Calculated properties

| formula | space group | method | result |
|---|---|---|---|
| HoSI | Pmmn | r2SCAN+D3(BJ) | volume of the unit cell (Z = 2) 203.1 Å³ |
| orthorhombic La2In2Ge | #63 | r²SCAN | volume of the unit cell 575.1 Å³; number of formula units Z 4; volume per atom 28.76 Å³ |
| hexagonal Zr5Ta | #189 | HISS | volume of the unit cell (6 atoms) 135.9 Å³; volume per atom 22.64 Å³ |
| TlScCr2O8 | P-3m1 | r2SCAN+U | volume of the unit cell 200.3 Å³; number of atoms in the cell 12; volume per atom 16.69 Å³ |